With r2SCAN+U, we obtain for Ni₁₀Re₂O₁₇ (No. 147) a conventional cell volume of 332.3 Å³ and a number of atoms in the cell of 29.
With DFT (PBE), we obtain for AgSrAsS₃ (No. 9) a conventional cell volume (24 atoms) of 595.1 Å³ and a volume per atom of 24.80 Å³.